Computed values

r²SCAN run on TaNbZn4 [F-43m] finished: Zn–Zn nearest-neighbor distance = 2.49 Å, Nb–Zn nearest-neighbor distance = 2.92 Å, Ta–Zn nearest-neighbor distance = 2.92 Å
r2SCAN+rVV10 run on La5SbTe4 [I4/mmm] finished: La–Sb nearest-neighbor distance = 3.20 Å, La–Te nearest-neighbor distance = 3.23 Å
r2SCAN+rVV10 run on Rb2CeNp2S6 [C2/m] finished: E_form = -1.97 eV/atom
HSE06 run on Na2Zn2Si2O7 [Ama2] finished: theoretical energy band gap = 5.31 eV
r²SCAN run on Ti2Sb [Pnma] finished: density of states at the Fermi level = 0.74 per eV per atom
r²SCAN run on LiTbO2 [Pnma] (remark: 4f levels left out) finished: hull distance = 0.0 meV/atom, crystal density = 6.53 g/cc
r²SCAN run on Cr3Rh7 [C2/m] finished: 11 component of the elastic stiffness tensor in Voigt notation = 413 GPa, 12 component of the elastic stiffness tensor in Voigt notation = 158 GPa, 13 component of the elastic stiffness tensor in Voigt notation = 94.9 GPa, 22 component of the elastic stiffness tensor in Voigt notation = 352 GPa, 23 component of the elastic stiffness tensor in Voigt notation = 160 GPa, 33 component of the elastic stiffness tensor in Voigt notation = 423 GPa
r²SCAN run on La6IrO12 [R-3] finished: bulk modulus B0 = 130 GPa
r²SCAN run on ordered Hg0.75Zn0.25S0.5Se0.5 [Cmm2], uniaxial [100] strain of -2% finished: cell volume per atom = 25.8 Å³/atom
r2SCAN+U run on Fr3WF8 [I-42m] finished: cell volume per atom = 20.3 Å³/atom
r²SCAN run on SrAg2TiS4 [I222] finished: conduction-band Fröhlich electron–phonon coupling constant = 1.67, electron-polaron binding energy Eb = 39 meV, Fröhlich coupling constant α for holes = 0.918, hole polaron binding energy = 21 meV, m* (hole polaron) = 0.35 mₑ, effective LO phonon energy ħω_LO = 23 meV
HSE06 run on Mn16AuCr7O32 [P-1] finished: theoretical energy band gap = 2.34 eV
r²SCAN run on MgAg9Al2 [P4/mmm] finished: ωp = 7.57 eV, root mean square (RMS) electron velocity on the Fermi surface = 11.4 ×10⁵ m/s, resistivity–mean free path product (ρλ) = 10.2 ×10⁻¹⁶ Ω m², ωp,min = 7.07 eV, maximum plasma frequency = 7.81 eV, ρλ along the most favorable axis = 9.56 ×10⁻¹⁶ Ω m²
r²SCAN run on MgRuO4 [P21/c] finished: ωp = 0.67 eV, root mean square (RMS) electron velocity on the Fermi surface = 1.30 ×10⁵ m/s, resistivity–mean free path product (ρλ) = 164 ×10⁻¹⁶ Ω m², ωp,min = 0.58 eV, maximum plasma frequency = 0.78 eV, ρλ along the most favorable axis = 116 ×10⁻¹⁶ Ω m²
LDA run on PbHgZnSe3 [P3m1] (remark: doubtful: it includes the strain energy of another functional's geometry) finished: E_form = -0.29 eV/atom
r2SCAN+rVV10 with HSE06 band edges run on Ba2GeP2 [P21/c], As on P's site, site 4e at 0.24 0.1 0.67, in the growth that favours it most finished: charge-state 0 formation energy (EF at the VB maximum) = 0.11 eV